crystal  symmetry  case  method  result  expt.
Y4NiPbSb3  Immm  -  r2SCAN  density 6.64 g/cm³; energy above competing phases 41 meV/atom; cohesive energy 4.58 eV/atom; states at Fermi level 0.44 per eV per atom  -
LaPdAuIn2  P4/nmm, no. 129  -  PBE  density 9.22 g/cm³; energy above competing phases 60 meV/atom; cohesive energy 3.74 eV/atom; states at Fermi level 0.78 per eV per atom  -
Co5H  I4/m, no. 87  -  r2SCAN  density 8.69 g/cm³; energy above competing phases 67 meV/atom; cohesive energy 4.26 eV/atom; states at Fermi level 0.67 per eV per atom  -
GaMoO3  C2/m, no. 12  -  r2SCAN+U  density 5.91 g/cm³; energy above competing phases -8 meV/atom  -
LaAu5In  I-4m2, no. 119  -  r2SCAN  density 14.29 g/cm³; energy above competing phases -34 meV/atom; cohesive energy 3.92 eV/atom; states at Fermi level 0.44 per eV per atom  -
In3S5  P-1  -  r2SCAN  density 4.65 g/cm³; energy above competing phases 97 meV/atom; cohesive energy 3.37 eV/atom  -
WO3  Pm-3m, no. 221  -  r2SCAN  density 7.02 g/cm³; energy above competing phases 40 meV/atom  WO3 (monoclinic, P21/c): density 7.2 g/cm³
PaZrTc2  Fm-3m  -  r2SCAN  density 11.39 g/cm³; cohesive energy 6.49 eV/atom; states at Fermi level 0.69 per eV per atom  -
TlBeF3  P21/m  -  r2SCAN+rVV10  density 5.88 g/cm³; energy above competing phases 23 meV/atom; cohesive energy 4.68 eV/atom  -
Li15Cu8Sn6  R-3m, no. 166  -  r2SCAN  density 4.94 g/cm³; energy above competing phases 58 meV/atom; cohesive energy 2.83 eV/atom; states at Fermi level 0.19 per eV per atom  -
BaNiSn2Sb  I4mm, no. 107  -  r2SCAN  density 7.11 g/cm³; energy above competing phases 45 meV/atom; cohesive energy 3.66 eV/atom; states at Fermi level 0.22 per eV per atom  -
BaRh3Pb2  Pmmn, no. 59  -  r2SCAN  density 10.69 g/cm³; energy above competing phases 28 meV/atom; cohesive energy 4.32 eV/atom; states at Fermi level 0.47 per eV per atom  -
PbSnO3  R3c, no. 161  -  r2SCAN  density 9.10 g/cm³; energy above competing phases 62 meV/atom; cohesive energy 4.50 eV/atom  PbSnO3 (phase not stated): density 8.1 g/cm³
RbCl3  Pm-3n, no. 223  -  r2SCAN  density 3.17 g/cm³; energy above competing phases 337 meV/atom; cohesive energy 2.04 eV/atom; states at Fermi level 0.43 per eV per atom  -
TlScF6  R-3, no. 148  -  r2SCAN  density 4.93 g/cm³; cohesive energy 4.53 eV/atom  -
CuSe3Cl  C2/m  -  r2SCAN+rVV10  density 4.37 g/cm³; cohesive energy 2.92 eV/atom  -
Li2Mn3O4  P-4, no. 81  -  r2SCAN  density 3.96 g/cm³; energy above competing phases 107 meV/atom; cohesive energy 4.53 eV/atom  -
MoBS3  P-3m1, no. 164  -  r2SCAN+rVV10  density 4.14 g/cm³; cohesive energy 5.08 eV/atom  -
Tl2C15F2  P1  -  r2SCAN+rVV10  density 4.63 g/cm³; energy above competing phases 29 meV/atom; cohesive energy 6.80 eV/atom  -
LaIrH6  R-3m, no. 166  -  r2SCAN  density 7.22 g/cm³; energy above competing phases -168 meV/atom; cohesive energy 3.64 eV/atom  -
Li4BaP2  R-3m, no. 166  -  r2SCAN  density 2.80 g/cm³; energy above competing phases -12 meV/atom; cohesive energy 3.10 eV/atom  -
ThRhGe  P-62m, no. 189  -  r2SCAN  density 11.08 g/cm³; cohesive energy 6.07 eV/atom; states at Fermi level 0.187 per eV per atom  -
YCCl  C2/m, no. 12  -  r2SCAN+rVV10  density 3.82 g/cm³; energy above competing phases 17 meV/atom  -
RbNi2AlO6  P-31m  no spin  r2SCAN+rVV10  density 4.03 g/cm³; cohesive energy 4.93 eV/atom  -